Calculated properties

UTiF6 (Immm) by r²SCAN+U => sizes of spin moments (with spin-orbit coupling, U) 2.34 μB, sizes of spin moments (with spin-orbit coupling, Ti) 0.78 μB, net spin moment (with spin-orbit coupling) 3.90 μB per formula unit